Computed values

At the r2SCAN meta-GGA level, LaFe2Co2B in Cmm2 shows an average QTAIM atomic volume of La of 19.4 Å^3, an average QTAIM atomic volume of Fe of 13.5 Å^3, an average QTAIM atomic volume of Co of 13.1 Å^3 and an average QTAIM atomic volume of B of 9.3 Å^3.

At the r2SCAN meta-GGA level, Y2InN in P63/mmc shows an average QTAIM atomic volume of Y of 16.0 Å^3, an average QTAIM atomic volume of In of 36.2 Å^3 and an average QTAIM atomic volume of N of 16.8 Å^3.